rVV10 run on C₂H₆N₄Se₂ [P2₁/c] (remark: doubtful) finished: mean electron effective mass = 3.65 electron masses
r2SCAN meta-GGA run on Rh₃PrB(110) slab [Pm-3m], terminated by a half-occupied layer of Rh, with PrRhB beneath finished: work function = 3.73 eV
r2SCAN meta-GGA run on BiCeLi₂S₄ [P2/m] finished: other spins edge below the valence band top = 1.42 eV, other spins edge above the conduction band bottom = 0.01 eV
r2SCAN meta-GGA run on Cu₂MgCaSi₂ [P-3m1] finished: width of hyperbolic range = 0.00 eV, mean interband ε2 from 800 to 2500 nm = 18